With PET-OMat-S (machine-learned potential), we obtain for InGaSc<sub>3</sub>AlN<sub>6</sub> (Cm) a unit cell volume of 326.6 Å³ and a number of atoms in the cell of 24.
Calculations on OsAl2 (I4/mmm) with optB86b-vdW yield a unit-cell volume (6 atoms) of 83.64 Å³ and a volume per atom of 13.94 Å³.
With DFT-r2SCAN, we obtain for NaBiSe<sub>2</sub> (R-3m) a unit-cell volume (hexagonal axes, 12 atoms) of 322.9 Å³ and a volume per atom of 26.91 Å³.
Calculations on body-centered cubic vanadium with PW91 yield a unit cell volume (2 atoms) of 26.98 Å³.
Calculations on LiAlSi (F-43m) with DFT-r2SCAN yield a cell volume V of 207.2 Å³ and a number of formula units Z of 4.
Calculations on AlTaSe4 (P2/m) with rev-vdW-DF2 yield a cell volume of 139.6 Å³ and a number of atoms in the cell of 6.
Calculations on La<sub>2</sub>B<sub>3</sub>C (Imm2) with MS0 yield a unit cell volume of 150.8 Å³, a number of formula units Z of 2 and a volume per atom of 12.57 Å³.
With DFT-r2SCAN, we obtain for MgZn<sub>3</sub>Ge<sub>2</sub>Si<sub>2</sub>O<sub>12</sub> (P1) a unit cell volume (20 atoms) of 224.1 Å³.
Calculations on Sc<sub>6</sub>WSb<sub>2</sub> (P-62m) with DFT-r2SCAN yield a unit-cell volume (9 atoms) of 206.5 Å³.
With DFT-r2SCAN, we obtain for cesium difluorophosphate (Pnma) a conventional cell volume (Z = 4) of 458.9 Å³ and a volume per atom of 19.12 Å³.
With OFR2, we obtain for L12 Cu3Au (Pm-3m) a cell volume (Z = 1) of 51.24 Å³.
With DFT-r2SCAN, we obtain for HfPtO<sub>4</sub> (I4<sub>1</sub>md) a unit cell volume of 283.1 Å³ and a number of atoms in the cell of 24.